Calculated properties

DFT (r2SCAN) gives hexagonal RuAl₅ intermetallic (space group No. 189) a ρλ figure of merit along the worst transport axis of 18.2 ×10⁻¹⁶ Ω m².

DFT (r2SCAN) predicts that rhombohedral La₃TiAl₈ intermetallic (space group No. 160) has a ρλ figure of merit along the worst transport axis of 32.9 ×10⁻¹⁶ Ω m² and a spin polarization of the current of -49 %.

DFT (r2SCAN) gives monoclinic Ag₂Au₆Zn₃ intermetallic (space group No. 12) a ρλ figure of merit along the worst transport axis of 13.0 ×10⁻¹⁶ Ω m².

DFT (r2SCAN) predicts that Ce4Rh4Si3 (space group C2/c) has a ρλ figure of merit along the worst transport axis of 51.2 ×10⁻¹⁶ Ω m² and a spin polarization of the current of -59 %.

DFT (r2SCAN) predicts that rhombohedral Mg₄PdAg₂Au intermetallic (space group No. 166) has a ρλ figure of merit along the worst transport axis of 13.7 ×10⁻¹⁶ Ω m².

DFT (r2SCAN) predicts that trigonal Fe₂Rh₃Cu intermetallic (space group No. 164) has a ρλ figure of merit along the worst transport axis of 15.0 ×10⁻¹⁶ Ω m² and a spin polarization of the current of 65 %.

DFT (r2SCAN) gives tetragonal NpOsPN (space group No. 129) a ρλ figure of merit along the worst transport axis of 34.7 ×10⁻¹⁶ Ω m² and a spin polarization of the current of -13 %.

DFT (r2SCAN) gives tetragonal SrCa₅Zn₄ intermetallic (space group No. 123) a ρλ figure of merit along the worst transport axis of 20.2 ×10⁻¹⁶ Ω m².

DFT (r2SCAN) gives tetragonal Mg₃Rh₄Sn intermetallic (space group No. 123) a ρλ figure of merit along the worst transport axis of 14.1 ×10⁻¹⁶ Ω m².

DFT (r2SCAN) gives rhombohedral Ti₂MoCo₆Ni₃ intermetallic (space group No. 160) a ρλ figure of merit along the worst transport axis of 39.8 ×10⁻¹⁶ Ω m² and a spin polarization of the current of -16 %.

DFT (r2SCAN) predicts that BaPt2Ge2 (space group C2/m) has a ρλ figure of merit along the worst transport axis of 32.3 ×10⁻¹⁶ Ω m².

DFT (r2SCAN) gives tetragonal ZnGaSn intermetallic (space group No. 107) a ρλ figure of merit along the worst transport axis of 9.53 ×10⁻¹⁶ Ω m².

DFT (r2SCAN) predicts that monoclinic W₂NiPt₈ intermetallic (space group No. 12) has a ρλ figure of merit along the worst transport axis of 17.2 ×10⁻¹⁶ Ω m² and a spin polarization of the current of 4 %.

r2SCAN+rVV10 predicts that Ba6P2I3Br (space group C2/m) has a ρλ figure of merit along the worst transport axis of 38.8 ×10⁻¹⁶ Ω m².

DFT (r2SCAN) gives monoclinic Ta₄Nb₅Pt₂ intermetallic (space group No. 12) a ρλ figure of merit along the worst transport axis of 18.9 ×10⁻¹⁶ Ω m².

DFT (r2SCAN) gives orthorhombic Sr₆Au₅Bi intermetallic (space group No. 65) a ρλ figure of merit along the worst transport axis of 30.7 ×10⁻¹⁶ Ω m².

DFT (r2SCAN) gives orthorhombic YRhPt intermetallic (space group No. 74) a ρλ figure of merit along the worst transport axis of 13.7 ×10⁻¹⁶ Ω m².

DFT (r2SCAN) gives Sr5IrAu (space group C2/c) a ρλ figure of merit along the worst transport axis of 75.6 ×10⁻¹⁶ Ω m².

DFT (r2SCAN) gives tetragonal Ta₂Nb₅V intermetallic (space group No. 139) a ρλ figure of merit along the worst transport axis of 9.31 ×10⁻¹⁶ Ω m².

DFT (r2SCAN) predicts that tetragonal Hf₂MoAl intermetallic (space group No. 123) has a ρλ figure of merit along the worst transport axis of 18.4 ×10⁻¹⁶ Ω m².

DFT (r2SCAN) predicts that tetragonal Ca₅Mg₄Ga intermetallic (space group No. 123) has a ρλ figure of merit along the worst transport axis of 15.4 ×10⁻¹⁶ Ω m².

DFT (r2SCAN) predicts that rhombohedral copper chromium tin sulfide (Cu₃Cr₈SnS₁₆) (space group No. 160) has a ρλ figure of merit along the worst transport axis of 376 ×10⁻¹⁶ Ω m² and a spin polarization of the current of 72 %.

DFT (r2SCAN) gives tetragonal Sr₄AgIn₃ intermetallic (space group No. 123) a ρλ figure of merit along the worst transport axis of 22.5 ×10⁻¹⁶ Ω m².

DFT (r2SCAN) predicts that RuRh2Pt (space group I-4m2) has a ρλ figure of merit along the worst transport axis of 5.49 ×10⁻¹⁶ Ω m².